When Ag5Sc2F12 (C2/m) is calculated with r2SCAN meta-GGA (remark: elastically unstable), the C$_{44}$ is -10.5 GPa, the C$_{55}$ is 8.5 GPa, the C$_{66}$ is 6.5 GPa, the C$_{15}$ is 2.5 GPa, the C$_{25}$ is 6.9 GPa and the C$_{35}$ is 5.6 GPa.
We ran r2SCAN meta-GGA on Ag$_{3}$(PF$_{6}$)Br$_{2}$ (C2/m, No. 12) and found that its C$_{11}$ is 46.7 GPa, its C$_{12}$ is 26.6 GPa, its C$_{13}$ is 15.2 GPa, its C$_{22}$ is 31.4 GPa, its C$_{23}$ is 19.7 GPa and its C$_{33}$ is 27.6 GPa.
We ran r2SCAN meta-GGA on Pd2AgAu8 (C2/m) and found that its C$_{11}$ is 205 GPa, its C$_{12}$ is 140 GPa, its C$_{13}$ is 120 GPa, its C$_{22}$ is 181 GPa, its C$_{23}$ is 139 GPa and its C$_{33}$ is 203 GPa.
We ran r²SCAN+U on rutile VO2 (P42/mnm) and found that its C$_{11}$ is 354 GPa, its C$_{12}$ is 228 GPa, its C$_{13}$ is 193 GPa, its C$_{33}$ is 442 GPa, its C$_{44}$ is 143 GPa and its C$_{66}$ is 252 GPa.
When Gd$_{2}$OSe$_{2}$ (Pnma, No. 62) is calculated with r2SCAN meta-GGA, the C$_{44}$ is 26.5 GPa, the C$_{55}$ is 28.8 GPa and the C$_{66}$ is 21.2 GPa.
We ran r²SCAN+rVV10 on C$_{14}$H$_{20}$N$_{6}$O$_{8}$S$_{2}$Zn (P$\bar{1}$, No. 2) and found that its C$_{44}$ is 22.4 GPa, its C$_{55}$ is 4.5 GPa, its C$_{66}$ is 2.5 GPa, its C$_{14}$ is -3.5 GPa, its C$_{15}$ is 3.6 GPa and its C$_{16}$ is 0.1 GPa.
We ran r2SCAN meta-GGA on Sc$_{4}$HfN$_{5}$ (Immm, No. 71) and found that its C$_{44}$ is 181 GPa, its C$_{55}$ is 172 GPa and its C$_{66}$ is 182 GPa.
We ran r²SCAN+rVV10 on SrCl$_{2}$·6H$_{2}$O (P321, No. 150) and found that its C$_{11}$ is 45.0 GPa, its C$_{12}$ is 27.2 GPa, its C$_{13}$ is 15.0 GPa, its C$_{33}$ is 32.4 GPa, its C$_{44}$ is 12.2 GPa and its C$_{14}$ is 1.4 GPa.